Computed values

compound	symmetry	case	theory	result
ordered LiBr0.2Cl0.8	C2/m	-	HSE	calculated least direct gap 6.90 eV; calculated band gap with spin-orbit coupling 6.77 eV
Fe4Rh5Au	P4/mmm	-	r²SCAN	states at the Fermi level per eV per atom of its element (Fe 3d) 0.58; states at the Fermi level per eV per atom of its element (Rh 4d) 0.27; states at the Fermi level per eV per atom of its element (Au 5d) 0.16
InYTeO6	P-31c	-	r²SCAN	electron density of states mass 0.42 m_e; effective density of conduction states at 300 K 6.8e+18 per cm³; distance to the next conduction band 1.15 eV; hole mass 7.6 m_e; hole density of states mass 14 m_e; effective density of valence states at 300 K 1.3e+21 per cm³
VMn2Ge	P4/mmm	-	r²SCAN	formation energy -0.24 eV per atom
BaSrSeS	R3m	-	r2SCAN+rVV10 and r2SCAN	elastic constant (C11) 81.1 GPa; elastic constant (C12) 24.7 GPa; elastic constant (C13) 33.1 GPa; elastic constant (C33) 75.2 GPa; elastic constant (C44) 37.7 GPa; elastic constant (C14) 11.8 GPa
LaZn2Al6	P4/mmm	-	r²SCAN	resistivity times mean free path along worst axis 18.4 ×10⁻¹⁶ Ω m²
MoHfN2	Pnma	-	PBEsol+DMFT at 600 K	magnetic ions' share of the states at the poorer edge of the gap by DMFT, taken as 0 if there is no gap or a wide band sets it 0.00 %
Ba3InB3O9	R-3	temp. 600 K	r²SCAN	frequency below which heat is carried (50%) 47 cm-1; frequency below which heat is carried (90%) 105 cm-1